| crystal | symmetry | theory | result |
|---|---|---|---|
| Y2RhIn3 | Pmm2 | DFT (r2SCAN) | energy above hull 114 meV/atom; cohesive energy 4.12 eV/atom; states at Fermi level 0.51 per eV per atom; unenhanced Sommerfeld coefficient 7.20 mJ/(mol K²); density 7.24 g/cm³ |
| Ba2Pt6SnGe | C2/m | DFT (r2SCAN) | energy above hull 24 meV/atom; cohesive energy 5.27 eV/atom; states at Fermi level 0.27 per eV per atom; unenhanced Sommerfeld coefficient 6.4 mJ/(mol K²); density 11.83 g/cm³; formation energy with spin-orbit coupling -0.696 eV/atom |
| ScMg2Al | Pmmm | DFT (r2SCAN) | energy above hull 39 meV/atom; cohesive energy 2.96 eV/atom; states at Fermi level 0.43 per eV per atom; unenhanced Sommerfeld coefficient 4.04 mJ/(mol K²); density 2.44 g/cm³ |
| La6N2Se3S | C2/m | DFT (r2SCAN) | energy above hull 34 meV/atom; cohesive energy 5.66 eV/atom; states at Fermi level 0.41 per eV per atom; unenhanced Sommerfeld coefficient 11.6 mJ/(mol K²); density 6.41 g/cm³ |
| Sc2MgIn5 | Amm2 | DFT (r2SCAN) | energy above hull 79 meV/atom; cohesive energy 3.07 eV/atom; states at Fermi level 0.44 per eV per atom; unenhanced Sommerfeld coefficient 8.24 mJ/(mol K²); density 6.36 g/cm³ |
| Sc2GeSe | R-3m | DFT (r2SCAN) | energy above hull 2 meV/atom; cohesive energy 5.04 eV/atom; states at Fermi level 0.15 per eV per atom; unenhanced Sommerfeld coefficient 1.40 mJ/(mol K²); density 4.80 g/cm³ |
| CuAu6Sn | C2/m | DFT (r2SCAN) | energy above hull 65 meV/atom; cohesive energy 3.45 eV/atom; states at Fermi level 0.26 per eV per atom; unenhanced Sommerfeld coefficient 4.80 mJ/(mol K²); density 16.08 g/cm³; formation energy with spin-orbit coupling 0.017 eV/atom |
| NbRh | Pmma | DFT (r2SCAN) | energy above hull 6 meV/atom; cohesive energy 6.38 eV/atom; states at Fermi level 0.83 per eV per atom; unenhanced Sommerfeld coefficient 3.90 mJ/(mol K²); density 10.39 g/cm³ |
| Mg6RhBi2 | Immm | r2SCAN+rVV10 | energy above hull 61 meV/atom; cohesive energy 2.68 eV/atom; states at Fermi level 0.28 per eV per atom; unenhanced Sommerfeld coefficient 5.85 mJ/(mol K²); density 4.92 g/cm³; formation energy with spin-orbit coupling -0.244 eV/atom |
| Cr3Rh4Ir | I4/mmm | DFT (r2SCAN) | energy above hull 7 meV/atom; cohesive energy 5.09 eV/atom; states at Fermi level 0.78 per eV per atom; unenhanced Sommerfeld coefficient 14.72 mJ/(mol K²); density 11.59 g/cm³; formation energy with spin-orbit coupling -0.171 eV/atom |
| InGaSn | I4mm | DFT (r2SCAN) | energy above hull 143 meV/atom; cohesive energy 2.69 eV/atom; states at Fermi level 0.41 per eV per atom; unenhanced Sommerfeld coefficient 2.91 mJ/(mol K²); density 7.01 g/cm³; formation energy with spin-orbit coupling 0.146 eV/atom |
| NiPdSb6 | C2/m | r2SCAN+rVV10 | energy above hull 30 meV/atom; cohesive energy 3.45 eV/atom; states at Fermi level 0.58 per eV per atom; unenhanced Sommerfeld coefficient 10.96 mJ/(mol K²); density 7.39 g/cm³; formation energy with spin-orbit coupling -0.175 eV/atom |
| CaRh3Ge2 | P6/mmm | DFT (r2SCAN) | energy above hull 11 meV/atom; cohesive energy 5.12 eV/atom; states at Fermi level 0.36 per eV per atom; unenhanced Sommerfeld coefficient 5.04 mJ/(mol K²); density 8.03 g/cm³ |
| Au5ZnIn | Cmcm | DFT (r2SCAN) | energy above hull 23 meV/atom; cohesive energy 3.14 eV/atom; states at Fermi level 0.25 per eV per atom; unenhanced Sommerfeld coefficient 4.20 mJ/(mol K²); density 15.24 g/cm³; formation energy with spin-orbit coupling -0.144 eV/atom |
| LaRh4O8 | C2/m | DFT (r2SCAN) | energy above hull 80 meV/atom; cohesive energy 5.13 eV/atom; states at Fermi level 0.16 per eV per atom; unenhanced Sommerfeld coefficient 4.8 mJ/(mol K²); density 6.16 g/cm³ |
| ordered MgIn0.5Al0.5 | P4/mmm | DFT (r2SCAN) | energy above hull 45 meV/atom; cohesive energy 2.40 eV/atom; states at Fermi level 0.36 per eV per atom; unenhanced Sommerfeld coefficient 1.70 mJ/(mol K²); density 3.80 g/cm³ |
| Y3ZrZn2 | P4/mmm | DFT (r2SCAN) | energy above hull 69 meV/atom; cohesive energy 3.70 eV/atom; states at Fermi level 0.92 per eV per atom; unenhanced Sommerfeld coefficient 12.96 mJ/(mol K²); density 5.53 g/cm³ |
| VMn2Zn | P4/mmm | DFT (r2SCAN) | energy above hull 90 meV/atom; cohesive energy 3.31 eV/atom; states at Fermi level 0.60 per eV per atom; unenhanced Sommerfeld coefficient 5.64 mJ/(mol K²); density 6.84 g/cm³ |
| Ti2Nb4Si3C3 | C2/c | DFT (r2SCAN) | energy above hull 91 meV/atom; cohesive energy 6.69 eV/atom; states at Fermi level 0.46 per eV per atom; unenhanced Sommerfeld coefficient 13.1 mJ/(mol K²); density 6.03 g/cm³ |
| germanium antimonide (GeSb) | R-3m | r2SCAN+rVV10 | energy above hull 99 meV/atom; cohesive energy 3.33 eV/atom; states at Fermi level 0.09 per eV per atom; unenhanced Sommerfeld coefficient 0.44 mJ/(mol K²); density 5.53 g/cm³; formation energy with spin-orbit coupling 0.101 eV/atom |
| Cu4AgIn | F-43m | DFT (r2SCAN) | energy above hull 35 meV/atom; cohesive energy 3.47 eV/atom; states at Fermi level 0.34 per eV per atom; unenhanced Sommerfeld coefficient 4.74 mJ/(mol K²); density 9.38 g/cm³ |
| V2MoSe2S4 | P3m1 | r2SCAN+rVV10 | energy above hull 56 meV/atom; cohesive energy 4.67 eV/atom; states at Fermi level 0.19 per eV per atom; unenhanced Sommerfeld coefficient 3.96 mJ/(mol K²); density 4.64 g/cm³ |
| Ca5Cu | Pmma | DFT (r2SCAN) | energy above hull 49 meV/atom; cohesive energy 2.38 eV/atom; states at Fermi level 0.80 per eV per atom; unenhanced Sommerfeld coefficient 11.34 mJ/(mol K²); density 2.02 g/cm³ |
| Ca3MnGa3Ge2 | P-62m | DFT (r2SCAN) | energy above hull 106 meV/atom; cohesive energy 3.37 eV/atom; states at Fermi level 0.32 per eV per atom; unenhanced Sommerfeld coefficient 6.75 mJ/(mol K²); density 4.71 g/cm³ |